DFT results

* ZnIr2Hf (Fm-3m): DFT (r2SCAN) unit cell volume 246.4 Å³, number of atoms in the cell 16
* Ti4ON (I41md): DFT (r2SCAN) volume of the unit cell (Z = 4) 293.5 Å³
* CoHf4 (Ibam): MACE-MPA-0 (machine-learned potential) conventional cell volume (Z = 4) 396.3 Å³
* NiCdO2 (P3m1): PET-OMat-S (machine-learned potential) unit cell volume 57.99 Å³, number of atoms in the cell 4, volume per atom 14.50 Å³
* MAX-phase GaTi2N: PET-OMAD-S (machine-learned potential) conventional cell volume 101.2 Å³, number of formula units Z 2, volume per atom 12.65 Å³
* Ta2In2O5 (Pm): DFT (r2SCAN) unit cell volume (18 atoms) 311.8 Å³, volume per atom 17.32 Å³
* wurtzite-derived orthorhombic SnZnN2 (Pna21): hybrid DFT (HSE06) cell volume (Z = 4) 215.4 Å³, volume per atom 13.46 Å³
* Al2SrS2Se2 (Cccm): PET-OMAD-S+D3(BJ) (machine-learned potential) unit cell volume (Z = 4) 652.2 Å³